DFT results

Formula; Space group; Functional; Result
orthorhombic Al2Fe9Ga4Mo3; No. 59; LDA; "volume of the conventional unit cell 414.7 Å³; number of atoms in the cell 36"
tetragonal AsFLaPd; No. 129; r²SCAN; "volume of the conventional unit cell 146.5 Å³; number of formula units Z 2"
orthorhombic Al2Fe3Mn; No. 65; PBEsol; volume of the conventional unit cell (12 atoms) 134.1 Å³
trigonal F3Li7MgMoO6; No. 149; r²SCAN; volume of the conventional unit cell (18 atoms) 155.9 Å³
hexagonal HgLi2; No. 191; r²SCAN; "volume of the conventional unit cell 51.27 Å³; number of atoms in the cell 3"
monoclinic Nb4Se15Ta2; No. 8; r²SCAN; "volume of the conventional unit cell 1129 Å³; number of atoms in the cell 42"
orthorhombic Co4Ge4Y3; No. 71; r²SCAN; "volume of the conventional unit cell 378.0 Å³; number of formula units Z 2"
triclinic Ba2F18Zn7; No. 2; r²SCAN; volume of the conventional unit cell (Z = 1) 341.0 Å³